{"formula": "Ra2CdWO6", "sg": "Fm-3m", "xc": "r²SCAN shifted to the HSE06 gap", "onset of direct absorption at 10 per μm [eV]": 4.96, "direct absorption at 589 nm [per μm]": 0.00, "efficiency of an ideal solar cell 0.5 μm thick by direct absorption [%]": 0.0}
{"formula": "K3AsSe3", "sg": "P2_13", "xc": "r²SCAN+rVV10 shifted to the HSE06 gap", "onset of direct absorption at 10 per μm [eV]": 3.09, "direct absorption at 589 nm [per μm]": 0.00, "efficiency of an ideal solar cell 0.5 μm thick by direct absorption [%]": 4.4}
{"formula": "K2UPuO6", "sg": "Fm-3m", "xc": "r²SCAN shifted to the HSE06 gap", "onset of direct absorption at 10 per μm [eV]": 3.75, "direct absorption at 589 nm [per μm]": 0.00, "efficiency of an ideal solar cell 0.5 μm thick by direct absorption [%]": 1.8}
{"formula": "Li6NiBr8", "sg": "Fm-3m", "xc": "r²SCAN+U shifted to the HSE06 gap", "onset of direct absorption at 10 per μm [eV]": 4.21, "direct absorption at 589 nm [per μm]": 0.00, "efficiency of an ideal solar cell 0.5 μm thick by direct absorption [%]": 0.1}
{"formula": "CaHg3F8", "sg": "Pm-3m", "xc": "r²SCAN shifted to the HSE06 gap + SOC", "onset of direct absorption at 10 per μm [eV]": 5.20, "direct absorption at 589 nm [per μm]": 0.00, "efficiency of an ideal solar cell 0.5 μm thick by direct absorption [%]": 0.1}
{"formula": "Yb2Ti2O7", "sg": "Fd-3m", "xc": "r²SCAN shifted to the HSE06 gap", "onset of direct absorption at 10 per μm [eV]": 4.42, "direct absorption at 589 nm [per μm]": 0.00, "efficiency of an ideal solar cell 0.5 μm thick by direct absorption [%]": 0.0}
{"formula": "Li4CaCu3F12", "sg": "Im-3", "xc": "r²SCAN shifted to the HSE06 gap", "onset of direct absorption at 10 per μm [eV]": 7.72, "direct absorption at 589 nm [per μm]": 0.00, "efficiency of an ideal solar cell 0.5 μm thick by direct absorption [%]": 0.0}
{"formula": "(NH4)2NaCrF6", "sg": "Fm-3m", "xc": "r²SCAN+U shifted to the HSE06 gap", "onset of direct absorption at 10 per μm [eV]": 8.67, "direct absorption at 589 nm [per μm]": 0.00, "efficiency of an ideal solar cell 0.5 μm thick by direct absorption [%]": 0.0}
{"formula": "Cs2AgPdO4", "sg": "Amm2", "xc": "r²SCAN shifted to the HSE06 gap", "onset of direct absorption at 10 per μm [eV]": 1.73}
{"formula": "ScCrF6", "sg": "Fm-3m", "xc": "r²SCAN+U shifted to the HSE06 gap", "onset of direct absorption at 10 per μm [eV]": 6.78, "direct absorption at 589 nm [per μm]": 0.00, "efficiency of an ideal solar cell 0.5 μm thick by direct absorption [%]": 0.0}
{"formula": "Na2ThPuN4", "sg": "P2/m", "xc": "r²SCAN shifted to the HSE06 gap", "onset of direct absorption at 10 per μm [eV]": 1.59, "efficiency of an ideal solar cell 0.5 μm thick by direct absorption [%]": 26.2}
{"formula": "rocksalt CaS", "sg": "Fm-3m", "xc": "r²SCAN shifted to the HSE06 gap", "onset of direct absorption at 10 per μm [eV]": 4.40, "direct absorption at 589 nm [per μm]": 0.00, "efficiency of an ideal solar cell 0.5 μm thick by direct absorption [%]": 0.0}